Calculations on rhombohedral BiInSe2 in R3m with HSE06+SOC yield a Seebeck coefficient α at 300 K without doping of -3 μV/K, a Seebeck coefficient α at 600 K without doping of 22 μV/K and a Seebeck coefficient α at 900 K without doping of 36 μV/K. Calculations on the (102) monoclinic ordered Mg0.5Cd0.5P2 surface in Pc with DFT (r2SCAN) yield a specific surface energy of 0.7 J m⁻². With DFT (r2SCAN), we obtain for cubic NbMn4Pt in F-43m an orbital-resolved DOS at EF for Nb 4d (eV⁻¹ per Nb atom) of 1.02, an orbital-resolved DOS at EF for Mn 3d (eV⁻¹ per Mn atom) of 0.74 and an orbital-resolved DOS at EF for Pt 5d (eV⁻¹ per Pt atom) of 0.46. With DFT (LDA), we obtain for trigonal Ca2PbI6 in P-31m a bulk modulus of 19 GPa. With DFT (r2SCAN), we obtain for triclinic SrAlSi5O2N7 in P1 a shear modulus of 74.9 GPa, an E-modulus of 193 GPa, a Poisson's ratio of 0.29, a D_calc of 3.27 g/cm^3, an incompressibility K of 144 GPa and an AU of 1.5. Calculations on hexagonal Nb3GeC2 in P63/mmc with DFT (r2SCAN) yield a lightness (L*) of 81, an a* coordinate in CIELAB color space of -3, a CIE b* of 7 and a colour coordinate C* (CIELAB) of 8. Experiment gives In2Ge2O7 (C2/m) a band gap of 4.43 eV. With hybrid DFT (HSE06), we obtain for thortveitite-type In2Ge2O7 in C2/m a calculated band gap Eg of 3.8 eV. Calculations on tetragonal AuAlTe2 in P42/m with hybrid DFT (HSE06) yield a calculated smallest valence-to-conduction band separation at the same k-point of 2.89 eV, a calculated band-gap energy (incl. SOC) of 2.37 eV and a calculated smallest direct gap including spin–orbit coupling (SOC) of 2.72 eV. Calculations on monoclinic Sr(N3)Br in P21/m with DFT (r2SCAN) yield an electron DOS effective mass of 1.2 m_0, a Nc at 300 K of 3.4e+19 cm^-3, an E_CB2 − E_CB1 of 0.09 eV, a mh of 1.9 m_0, a hole density-of-states effective mass of 5.9 m_0 and a Nv at 300 K of 3.6e+20 cm^-3. With r2SCAN+U, we obtain for orthorhombic Na2YVF8 in Cmmm an E_hull of 73 meV/atom and a D_calc of 3.34 g/cm^3. Calculations on the Fm-3m Pd(100)/Pm-3m MgAu(110) interface, lattice match 3 with r2SCAN+rVV10 yield a W_sep of 3.51 J m⁻², a shortest nearest-neighbour distance across the interface of 2.59 Å and a contact potential Vc of 1.01 eV. With Boltzmann equation in r2SCAN, we obtain for monoclinic Mg2CdV2O8 in P21/c (temperature: 300) an isotropic average of the lattice thermal conductivity tensor at 300 K (Boltzmann transport, r2SCAN meta-GGA) of 1.31 W/(m·K), a lattice contribution to the thermal conductivity along the least conducting axis at 300 K, calculated by solving the BTE with the r²SCAN functional of 1.19 W/(m·K), a r2SCAN Boltzmann-transport lattice thermal conductivity anisotropy (highest/lowest direction) at 300 K of 1.28, an average frequency-normalised phonon broadening at 300 K at the r2SCAN level of 6.0 % and an off-diagonal share of κ_lat at 300 K with the r2SCAN meta-GGA of 63 %. Calculations on RbTlPdF3Br in Pm (-2% biaxial strain in the (001) plane) with DFT (r2SCAN) yield a unit-cell edge length a of 6.274 Å, a unit-cell edge length b of 3.777 Å, a unit-cell edge length c of 6.639 Å, a D_calc of 5.799 g/cm^3, a mean NN distance of 2.272 Å and a distance from rubidium to the closest atom in its first coordination shell of 2.800 Å. With hybrid DFT (HSE06), we obtain for Ga substituting for Al (next to 4 Al, 2 Nb, 4 Ni and 4 Ru) in NbRu2NiAl2 in Amm2 (12.5% Ga) an electronic DOS in a window of about ±0.4 eV centered on the Fermi energy of 0.417 states/eV per atom. Calculations on a defect pair of an arsenic-on-silicon substitution and a vacancy on the silicon sublattice in zinc-blende Si0.5Ge0.5 (ordered alloy) with hybrid DFT (HSE06) (remark: As_Si–v_Si(+1) can rearrange into a lower defect; at or just beyond a band edge in HSE06) yield a double donor level (2+/1+) above Ev of -0.10 eV and a double donor level (2+/1+) below Ec of 1.19 eV. With MACE-MPA-0 (machine-learned potential), we obtain for monoclinic Ga3Bi3TeSe5 in Cm a bulk modulus of 32 GPa. With HLE17, we obtain for orthorhombic Pb3CdS4 in Pmn21 a calculated lowest direct bandgap of 1.392 eV. With DFT (r2SCAN), we obtain for orthorhombic Sr5In2 in Ibam a C11 of 39.8 GPa, a C12 of 12.6 GPa, a C13 of 15.5 GPa, a C22 of 35.9 GPa, a C23 of 11.3 GPa and a C33 of 37.6 GPa. Calculations on tetragonal ScWN3 in I4/m with DFT (r2SCAN) yield a D_calc of 6.62 g/cm^3, a formation energy with respect to competing phases of 127 meV/atom and a cohesive energy of 6.29 eV/atom. With hybrid DFT (HSE06), we obtain for ScIn2AlN4 in Cmmm a unit-cell edge length a of 6.332 Å, a unit-cell edge length b of 8.931 Å, a unit-cell edge length c of 3.182 Å, a D_calc of 6.600 g/cm^3, a mean NN distance of 2.183 Å and a distance from nitrogen to the closest atom in its first coordination shell of 2.100 Å. With hybrid DFT (HSE06), we obtain for trigonal LiZnSBr in P3m1 a calculated lowest direct bandgap of 3.596 eV. With DFT (r2SCAN), we obtain for Sn-119 Moessbauer spectrometry of hexagonal Co2ZrSn in P63/mmc a Sn isomer shift relative to CaSnO3 or SnO2 of 1.44 mm/s, a ΔEQ(Sn) of -1.17 mm/s, an electric field gradient (EFG) Vzz at tin nuclei of 14.1 ×10²¹ V/m² and an electric field gradient asymmetry η at the tin nucleus of 0.01. With r2SCAN+U, with HSE06's ε∞, we obtain for Gd2MoO6 in I41/acd a highest Γ-point phonon frequency including LO–TO splitting of 922 1/cm and a highest principal index of refraction of 2.03. With DFT (r2SCAN), we obtain for monoclinic Fr5AmO6 in C2/m an E_hull of 0.0 meV/atom, a D_calc of 8.01 g/cm^3 and a formation energy E_f calculated with spin–orbit coupling (SOC) of -1.794 eV/atom. Calculations on an interstitial hydrogen atom in monoclinic Sc2GeTe4 in C2/m (at the chemical potential limit most favorable to the defect) with r2SCAN+rVV10 with HSE06 band edges yield a defect formation energy at the valence band maximum (q = +1) of 1.35 eV and a defect formation energy at the valence band maximum (q = -1) of 1.83 eV. Calculations on cubic Na2MgIn in F-43m with DFT (r2SCAN) yield a V/N of 25 Å³ per atom. With hybrid DFT (HSE06), we obtain for CoSI in C2/m a calculated smallest valence-to-conduction band separation at the same k-point of 1.69 eV, a calculated band-gap energy (incl. SOC) of 1.13 eV and a calculated smallest direct gap including spin–orbit coupling (SOC) of 1.64 eV. Calculations on monoclinic Mg2Ir2Ge3 in C2/m with DFT (r2SCAN) yield a DOS(EF) of 0.26 per eV per atom. Calculations on monoclinic YInGe2O7 in C2 with DFT (PBEsol) yield a lowest zone-centre optic mode frequency (negative when imaginary) of 77.04 1/cm, an ε∞ (isotropic average) of 3.768 and a directionally averaged long-wavelength refractive index of 1.941. Calculations on hexagonal Zr3Ir2In3 in P-62m with DFT (r2SCAN) yield an imaginary part of the interband dielectric function at 3 eV of 15 and an imaginary part of the interband dielectric function at 5 eV of 11. With DFT (r2SCAN), we obtain for monoclinic Ho5Ir2 in C2/c a ΔEf of -0.8 eV/atom. Calculations on monoclinic ordered Ba0.5Sr0.5Sn2 in P2/m with DFT (r2SCAN) yield a Bader partial charge averaged over Ba sites of 1.24 e, a Bader partial charge averaged over Sr sites of 1.38 e and a Bader partial charge averaged over Sn sites of -0.66 e.